| Compound | Symmetry | Case | Method | Remark | Result |
|---|---|---|---|---|---|
| NiNbGe | Pnma | - | r2SCAN | - | density of states at the Fermi energy 0.55 per eV per atom |
| monoclinic ordered CuAlSe0.5S0.5Te | C2, No. 5 | +3% uniaxial strain along [010], other dimensions held | PBEsol | without LO-TO splitting | highest Γ-point phonon frequency 364 cm-1 |
| Al<sub>2</sub>CaBa<sub>2</sub>As<sub>4</sub> | C2/m | - | r2SCAN+rVV10 | - | volume 26.7 Å3/atom |
| Ac3AlVS7 | P63 | - | r2SCAN | - | d<sub>NN</sub>(Al–S) 2.21 angstrom; d<sub>NN</sub>(V–S) 2.56 angstrom; d<sub>NN</sub>(Ac–S) 2.98 angstrom |
| CoSrPoO<sub>5</sub> | C2/c | - | r2SCAN+U shifted to the HSE06 gap | - | computed E<sub>onset</sub> − E<sub>g</sub> 0.39 eV; threshold energy for direct absorption of 10 per micrometer 1.94 eV; optical absorption coefficient for vertical transitions at a wavelength of 589 nm 13 per μm; limiting efficiency of a 0.5-micrometre-thick solar cell based on the direct absorption spectrum 23.9 % |
| Ni<sub>4</sub>Pt<sub>3</sub>Mn | P4/mmm | (001) in-plane biaxial strain of +1% | HSE06 | not the ground state | net magnetic moment μ 1.10 Bohr magnetons per atom |
| vivianite-type Mg<sub>3</sub>(PO<sub>4</sub>)<sub>2</sub>·8H<sub>2</sub>O | - | - | r2SCAN+rVV10 | - | computed band gap 5.82 eV |
| Al<sub>3</sub>GaN<sub>4</sub> | Pmn2<sub>1</sub> | temperature: 300 | r2SCAN | - | highest directional κ<sub>L</sub> at 300 K (r2SCAN) 127.17 W/(m K); isotopically pure average lattice thermal conductivity at 300 K (r2SCAN, BTE) 124.09 W/(m K); proportion of heat-carrying phonon scattering due to four-phonon interactions in an r2SCAN BTE calculation at 300 K 2.0 %; phonon mean free path at 50% cumulative lattice thermal conductivity at 300 K (BTE, r2SCAN) 544.6 nm; a-axis lattice thermal conductivity at 300 K (r2SCAN, phonon BTE) 122.64 W/(m K); κ<sub>ph</sub>(300 K) parallel to b from the Peierls–Boltzmann equation at the r²SCAN level 109.26 W/(m K) |